crystal & space group & system & functional & remark & result \\
\hline
Cs$_{5}$BiMo$_{4}$O$_{16}$ & C2/c & N$_{\mathrm{O}}$ center, crystallographic site 8f, atomic coordinates (0.19, 0.37, 0.26) & r²SCAN with HSE06 band edges & - & zero-phonon line for electron capture in charge state 0 3.09 eV; lattice relaxation energy for electron capture by the 0 charge state 1.12 eV; average vibrational quantum for electron capture by a centre of charge 0 53 meV; classical nonradiative multiphonon (NMP) barrier for electron capture in charge state 0 0.87 eV; luminescence peak if a centre of charge 0 captures an electron radiatively 1.98 eV; FWHM at room temperature of the luminescence from electron capture by a centre of charge 0 0.65 eV \\
Ra$_{2}$SrSe$_{3}$ & P$\bar{3}$m1 & N$_{\mathrm{Se}}$ center, site multiplicity 1, Wyckoff letter b, coordinates 0, 0, 0.5 & r²SCAN+rVV10 with HSE06 band edges & - & ZPL for capture of a valence-band hole (initial charge state -1) 1.86 eV; structural relaxation energy after a defect of charge -1 captures a hole 0.61 eV; average phonon energy ⟨ħω⟩ for hole trapping at a defect of charge -1 12 meV; lower-bound Huang-Rhys factor for capture of a hole by the defect with charge -1 51.7; photoluminescence peak energy for radiative recombination of a valence-band hole with the defect in charge state -1 1.25 eV \\
BaTiO$_{3}$ & C222$_{1}$ & Ba$_{\mathrm{i}}$ center & r²SCAN with HSE06 band edges & - & ZPL for capture of a valence-band hole (initial charge state +1) 3.13 eV; structural relaxation energy after a defect of charge +1 captures a hole 0.84 eV; average phonon energy ⟨ħω⟩ for hole trapping at a defect of charge +1 74 meV; lower-bound Huang-Rhys factor for capture of a hole by the defect with charge +1 11.3; classical barrier ΔE$_{b}$ for non-radiative hole capture in the +1 charge state 1.57 eV; photoluminescence peak energy for radiative recombination of a valence-band hole with the defect in charge state +1 2.29 eV \\
α-Si3N4 & P31c & Cr on Si's site, site 6c at 0.08 0.51 0 & r²SCAN with HSE06 band edges & - & ZPL for capture of a valence-band hole (initial charge state -1) 3.37 eV; structural relaxation energy after a defect of charge -1 captures a hole 0.82 eV; average phonon energy ⟨ħω⟩ for hole trapping at a defect of charge -1 95 meV; lower-bound Huang-Rhys factor for capture of a hole by the defect with charge -1 8.6; classical barrier ΔE$_{b}$ for non-radiative hole capture in the -1 charge state 1.99 eV; photoluminescence peak energy for radiative recombination of a valence-band hole with the defect in charge state -1 2.55 eV \\
PdGeSeS$_{2}$ & C2/m & V$_{\mathrm{Se}}$ center & r²SCAN+rVV10 with HSE06 band edges & further charges may be stable & ZPL for capture of a valence-band hole (initial charge state -1) 1.58 eV; structural relaxation energy after a defect of charge -1 captures a hole 0.26 eV; average phonon energy ⟨ħω⟩ for hole trapping at a defect of charge -1 30 meV; lower-bound Huang-Rhys factor for capture of a hole by the defect with charge -1 8.9; classical barrier ΔE$_{b}$ for non-radiative hole capture in the -1 charge state 1.64 eV; photoluminescence peak energy for radiative recombination of a valence-band hole with the defect in charge state -1 1.32 eV \\
pyrophyllite dehydroxylate (Al$_{2}$Si$_{4}$O$_{11}$) & - & Al$_{\mathrm{Si}}$ center, crystallographic site 2i, (x, y, z) = (0.41, 0.14, 0.3) & r²SCAN+rVV10 with HSE06 band edges & further charges may be stable & zero-phonon line for electron capture in charge state 0 4.03 eV; lattice relaxation energy for electron capture by the 0 charge state 1.28 eV; average vibrational quantum for electron capture by a centre of charge 0 79 meV; lower bound on the HR factor for electron capture at charge 0 16.2; classical nonradiative multiphonon (NMP) barrier for electron capture in charge state 0 1.48 eV; luminescence peak if a centre of charge 0 captures an electron radiatively 2.76 eV \\
Y$_{2}$(CN$_{2}$)$_{3}$ & R$\bar{3}$c & Mg$_{\mathrm{Y}}$ center & r²SCAN with HSE06 band edges & further charges may be stable & zero-phonon line for electron capture in charge state 0 3.96 eV; lattice relaxation energy for electron capture by the 0 charge state 0.85 eV; average vibrational quantum for electron capture by a centre of charge 0 64 meV; lower bound on the HR factor for electron capture at charge 0 13.2; classical nonradiative multiphonon (NMP) barrier for electron capture in charge state 0 2.86 eV; luminescence peak if a centre of charge 0 captures an electron radiatively 3.11 eV \\
Ti$_{3}$W(PO$_{4}$)$_{6}$ & R3 & V$_{\mathrm{O}}$ center, site multiplicity 9, Wyckoff letter b, coordinates 0.02, 0.82, 0.05 & r²SCAN with HSE06 band edges & further charges may be stable & ZPL for capture of a valence-band hole (initial charge state +1) 2.68 eV; structural relaxation energy after a defect of charge +1 captures a hole 0.82 eV; average phonon energy ⟨ħω⟩ for hole trapping at a defect of charge +1 115 meV; lower-bound Huang-Rhys factor for capture of a hole by the defect with charge +1 7.1; classical barrier ΔE$_{b}$ for non-radiative hole capture in the +1 charge state 1.06 eV; photoluminescence peak energy for radiative recombination of a valence-band hole with the defect in charge state +1 1.86 eV \\
Ca2TiSnSi2O10 & P-1 & Al on Ti's site & r²SCAN with HSE06 band edges & - & zero-phonon line for electron capture in charge state 0 3.10 eV; lattice relaxation energy for electron capture by the 0 charge state 1.34 eV; average vibrational quantum for electron capture by a centre of charge 0 64 meV; lower bound on the HR factor for electron capture at charge 0 21.1; classical nonradiative multiphonon (NMP) barrier for electron capture in charge state 0 0.58 eV; luminescence peak if a centre of charge 0 captures an electron radiatively 1.76 eV \\
YAG (Y$_{3}$Al$_{5}$O$_{12}$) & - & Cu$_{\mathrm{Y}}$ center & r²SCAN with HSE06 band edges & - & ZPL for capture of a valence-band hole (initial charge state -2) 4.08 eV; structural relaxation energy after a defect of charge -2 captures a hole 1.14 eV; average phonon energy ⟨ħω⟩ for hole trapping at a defect of charge -2 59 meV; lower-bound Huang-Rhys factor for capture of a hole by the defect with charge -2 19.4; classical barrier ΔE$_{b}$ for non-radiative hole capture in the -2 charge state 1.90 eV; photoluminescence peak energy for radiative recombination of a valence-band hole with the defect in charge state -2 2.94 eV \\
Na$_{3}$AsS$_{3}$ & P2$_{1}$3 & As$_{\mathrm{Na}}$ center, Wyck. 4a, frac. coords. 0.31 0.31 0.31 & r²SCAN with HSE06 band edges & further charges may be stable & zero-phonon line for electron capture in charge state +2 1.97 eV; lattice relaxation energy for electron capture by the +2 charge state 0.96 eV; average vibrational quantum for electron capture by a centre of charge +2 16 meV; lower bound on the HR factor for electron capture at charge +2 61.4; classical nonradiative multiphonon (NMP) barrier for electron capture in charge state +2 0.27 eV; luminescence peak if a centre of charge +2 captures an electron radiatively 1.01 eV \\
HfZrO4 & Cmmm & La on Zr's site & r²SCAN with HSE06 band edges & - & zero-phonon line for electron capture in charge state 0 4.70 eV; lattice relaxation energy for electron capture by the 0 charge state 1.30 eV; average vibrational quantum for electron capture by a centre of charge 0 51 meV; lower bound on the HR factor for electron capture at charge 0 25.7; classical nonradiative multiphonon (NMP) barrier for electron capture in charge state 0 2.22 eV; luminescence peak if a centre of charge 0 captures an electron radiatively 3.40 eV \\
ZnSiAsP & I2$_{1}$2$_{1}$2$_{1}$ & O$_{\mathrm{As}}$ center & r²SCAN with HSE06 band edges & - & zero-phonon line for electron capture in charge state 0 0.97 eV; lattice relaxation energy for electron capture by the 0 charge state 0.74 eV; average vibrational quantum for electron capture by a centre of charge 0 25 meV; lower bound on the HR factor for electron capture at charge 0 29.8; classical nonradiative multiphonon (NMP) barrier for electron capture in charge state 0 0.02 eV \\
Ba(ClO$_{3}$)$_{2}$·H$_{2}$O & C2/c & F$_{\mathrm{O}}$ center, Wyckoff 4e, x = 0, y = 0.8, z = 0.25 & r²SCAN with HSE06 band edges & further charges may be stable & ZPL for capture of a valence-band hole (initial charge state -1) 3.68 eV; structural relaxation energy after a defect of charge -1 captures a hole 1.46 eV; average phonon energy ⟨ħω⟩ for hole trapping at a defect of charge -1 67 meV; classical barrier ΔE$_{b}$ for non-radiative hole capture in the -1 charge state 0.85 eV; photoluminescence peak energy for radiative recombination of a valence-band hole with the defect in charge state -1 2.22 eV; emission bandwidth at room temperature for hole capture by a center of charge -1 0.79 eV \\
O3-NaRhO$_{2}$ & - & O$_{\mathrm{i}}$ center & r²SCAN with HSE06 band edges & further charges may be stable & ZPL for capture of a valence-band hole (initial charge state -1) 3.00 eV; structural relaxation energy after a defect of charge -1 captures a hole 1.15 eV; photoluminescence peak energy for radiative recombination of a valence-band hole with the defect in charge state -1 1.85 eV; emission bandwidth at room temperature for hole capture by a center of charge -1 0.62 eV \\
Sr6YAl(BO3)6 & R-3 & N on O's site, site 18f at 0.03 0.87 0.15 & r²SCAN with HSE06 band edges & - & zero-phonon line for electron capture in charge state 0 3.92 eV; lattice relaxation energy for electron capture by the 0 charge state 1.18 eV; average vibrational quantum for electron capture by a centre of charge 0 81 meV; lower bound on the HR factor for electron capture at charge 0 14.6; classical nonradiative multiphonon (NMP) barrier for electron capture in charge state 0 1.60 eV; luminescence peak if a centre of charge 0 captures an electron radiatively 2.75 eV \\
ZnTaO$_{3}$F & P$\bar{1}$ & Co$_{\mathrm{Zn}}$ center & r²SCAN with HSE06 band edges & further charges may be stable & zero-phonon line for electron capture in charge state +1 3.74 eV; lattice relaxation energy for electron capture by the +1 charge state 0.92 eV; average vibrational quantum for electron capture by a centre of charge +1 85 meV; classical nonradiative multiphonon (NMP) barrier for electron capture in charge state +1 2.14 eV; luminescence peak if a centre of charge +1 captures an electron radiatively 2.81 eV; FWHM at room temperature of the luminescence from electron capture by a centre of charge +1 0.69 eV \\
Bi2S6O21 & P-1 & N on O's site, site 2i at 0.26 0.72 0.44 & hybrid DFT (HSE06) & - & zero-phonon line for electron capture in charge state 0 4.05 eV; lattice relaxation energy for electron capture by the 0 charge state 1.67 eV; average vibrational quantum for electron capture by a centre of charge 0 92 meV; classical nonradiative multiphonon (NMP) barrier for electron capture in charge state 0 0.85 eV; luminescence peak if a centre of charge 0 captures an electron radiatively 2.38 eV; FWHM at room temperature of the luminescence from electron capture by a centre of charge 0 0.95 eV \\
chalcopyrite ZnSiAs$_{2}$ & I$\bar{4}$2d & Cr$_{\mathrm{Zn}}$ center & r²SCAN with HSE06 band edges & - & ZPL for capture of a valence-band hole (initial charge state -1) 1.06 eV; structural relaxation energy after a defect of charge -1 captures a hole 0.11 eV; average phonon energy ⟨ħω⟩ for hole trapping at a defect of charge -1 27 meV; lower-bound Huang-Rhys factor for capture of a hole by the defect with charge -1 4.1; classical barrier ΔE$_{b}$ for non-radiative hole capture in the -1 charge state 2.03 eV; photoluminescence peak energy for radiative recombination of a valence-band hole with the defect in charge state -1 0.95 eV \\
bulk Janus 2H-MoSeS & - & S$_{\mathrm{Mo}}$ center & r²SCAN+rVV10 with HSE06 band edges & further charges may be stable & ZPL for capture of a valence-band hole (initial charge state -1) 0.75 eV; structural relaxation energy after a defect of charge -1 captures a hole 0.04 eV; photoluminescence peak energy for radiative recombination of a valence-band hole with the defect in charge state -1 0.71 eV; emission bandwidth at room temperature for hole capture by a center of charge -1 0.11 eV \\
Li$_{2}$O$_{2}$ & P$\bar{6}$2m & F$_{\mathrm{O}}$ center, Wyckoff position 4h (1/3, 2/3, 0.19) & r²SCAN with HSE06 band edges & further charges may be stable & zero-phonon line for electron capture in charge state 0 2.90 eV; lattice relaxation energy for electron capture by the 0 charge state 1.68 eV; average vibrational quantum for electron capture by a centre of charge 0 89 meV; lower bound on the HR factor for electron capture at charge 0 18.8; classical nonradiative multiphonon (NMP) barrier for electron capture in charge state 0 0.22 eV; luminescence peak if a centre of charge 0 captures an electron radiatively 1.22 eV \\
SrWO$_{4}$ & P4/nbm & F$_{\mathrm{O}}$ center & r²SCAN with HSE06 band edges & further charges may be stable & ZPL for capture of a valence-band hole (initial charge state 0) 4.17 eV; structural relaxation energy after a defect of charge 0 captures a hole 0.69 eV; average phonon energy ⟨ħω⟩ for hole trapping at a defect of charge 0 87 meV; lower-bound Huang-Rhys factor for capture of a hole by the defect with charge 0 7.9; classical barrier ΔE$_{b}$ for non-radiative hole capture in the 0 charge state 4.43 eV; photoluminescence peak energy for radiative recombination of a valence-band hole with the defect in charge state 0 3.48 eV \\
Sr$_{4}$Cu$_{2}$O$_{7}$ & P2$_{1}$/c & Cl$_{\mathrm{O}}$ center, Wyckoff 4e, x = 0.31, y = 0.73, z = 0.19 & r²SCAN with HSE06 band edges & further charges may be stable & ZPL for capture of a valence-band hole (initial charge state 0) 1.43 eV; structural relaxation energy after a defect of charge 0 captures a hole 0.31 eV; average phonon energy ⟨ħω⟩ for hole trapping at a defect of charge 0 48 meV; lower-bound Huang-Rhys factor for capture of a hole by the defect with charge 0 6.6; photoluminescence peak energy for radiative recombination of a valence-band hole with the defect in charge state 0 1.11 eV \\
Cu2MoSe4 & P-42m & Mo vacancy & r²SCAN+rVV10 with HSE06 band edges & - & ZPL for capture of a valence-band hole (initial charge state -1) 0.94 eV; structural relaxation energy after a defect of charge -1 captures a hole 0.04 eV; photoluminescence peak energy for radiative recombination of a valence-band hole with the defect in charge state -1 0.90 eV; emission bandwidth at room temperature for hole capture by a center of charge -1 0.11 eV \\